| crystal | space group | functional | result |
|---|---|---|---|
| Ag2BiAsTe4 | P2/m | r2SCAN+rVV10 | electron occupation of the 4s subshell per arsenic atom 2.0; occupied As 4s band centre relative to EF -10.75 eV; electron occupation of the 4p subshell per arsenic atom 3.0; occupied As 4p band centre relative to EF -3.78 eV; electron occupation of the 5s subshell per tellurium atom 1.9; occupied Te 5s band centre relative to EF -11.27 eV |
| SrAl2As2O7 | R32 | r2SCAN | electron occupation of the 3p subshell per aluminum atom 0.7; Al 3p-band center vs. VBM (occupied states) -3.57 eV; electron occupation of the 4s subshell per arsenic atom 1.3; As 4s-band center vs. VBM (occupied states) -6.56 eV; electron occupation of the 4p subshell per arsenic atom 1.7; As 4p-band center vs. VBM (occupied states) -3.55 eV |
| K2CaMgP2 | Ibam | r2SCAN+rVV10 | electron occupation of the 3p subshell per potassium atom 6.0; K 3p-band center vs. VBM (occupied states) -14.28 eV; electron occupation of the 3p subshell per phosphorus atom 4.9; P 3p-band center vs. VBM (occupied states) -0.92 eV |
| ZrP2 | P4/nmm | r2SCAN | electron occupation of the 4d subshell per zirconium atom 3.1; occupied Zr 4d band centre relative to EF -3.36 eV; electron occupation of the 3p subshell per phosphorus atom 3.5; occupied P 3p band centre relative to EF -3.58 eV |
| ordered CuGaTe0.5Se1.5 | C2 | r2SCAN | electron occupation of the 3d subshell per copper atom 9.8; Cu 3d-band center vs. VBM (occupied states) -1.99 eV; electron occupation of the 4s subshell per gallium atom 1.1; Ga 4s-band center vs. VBM (occupied states) -7.70 eV; electron occupation of the 4p subshell per gallium atom 1.7; electron occupation of the 5s subshell per tellurium atom 1.7 |
| DyPtAs | P63/mmc | r2SCAN | electron occupation of the 5d subshell per dysprosium atom 2.1; occupied Dy 5d band centre relative to EF -3.29 eV; electron occupation of the 5d subshell per platinum atom 8.9; occupied Pt 5d band centre relative to EF -3.76 eV; electron occupation of the 4s subshell per arsenic atom 1.5; occupied As 4s band centre relative to EF -12.02 eV |
| Y3Pd2Zn7 | R-3m | r2SCAN | electron occupation of the 4d subshell per yttrium atom 2.5; occupied Y 4d band centre relative to EF -2.00 eV; electron occupation of the 4d subshell per palladium atom 9.5; occupied Pd 4d band centre relative to EF -3.10 eV; electron occupation of the 3d subshell per zinc atom 10; occupied Zn 3d band centre relative to EF -7.37 eV |
| Fr2LiAsO4 | Cmc21 | r2SCAN | electron occupation of the 4s subshell per arsenic atom 0.5; As 4s-band center vs. VBM (occupied states) -7.48 eV; electron occupation of the 4p subshell per arsenic atom 1.2; As 4p-band center vs. VBM (occupied states) -3.73 eV; electron occupation of the 2p subshell per oxygen atom 5.1; O 2p-band center vs. VBM (occupied states) -1.49 eV |
| Y2ScTe2 | P4/mbm | r2SCAN+rVV10 | electron occupation of the 4d subshell per yttrium atom 2.4; occupied Y 4d band centre relative to EF -2.53 eV; electron occupation of the 3d subshell per scandium atom 1.9; occupied Sc 3d band centre relative to EF -1.24 eV; electron occupation of the 5s subshell per tellurium atom 1.6; occupied Te 5s band centre relative to EF -12.85 eV |
| Cu5Au3Zn3 | Cm | r2SCAN | electron occupation of the 3d subshell per copper atom 9.8; occupied Cu 3d band centre relative to EF -2.79 eV; electron occupation of the 5d subshell per gold atom 9.8; occupied Au 5d band centre relative to EF -4.97 eV; electron occupation of the 3d subshell per zinc atom 10; occupied Zn 3d band centre relative to EF -7.68 eV |
| ordered Ni3Sb0.8As0.2 | P4/mmm | r2SCAN | electron occupation of the 3d subshell per nickel atom 8.9; occupied Ni 3d band centre relative to EF -2.06 eV; electron occupation of the 5s subshell per antimony atom 1.6; occupied Sb 5s band centre relative to EF -11.12 eV; electron occupation of the 5p subshell per antimony atom 3.5; occupied Sb 5p band centre relative to EF -5.50 eV |
| KTi2Cl7 | P21/m | r2SCAN+U+rVV10 | electron occupation of the 3p subshell per potassium atom 6.0; K 3p-band center vs. VBM (occupied states) -13.08 eV; electron occupation of the 3d subshell per titanium atom 2.4; Ti 3d-band center vs. VBM (occupied states) -2.40 eV; electron occupation of the 3p subshell per chlorine atom 5.5; Cl 3p-band center vs. VBM (occupied states) -3.04 eV |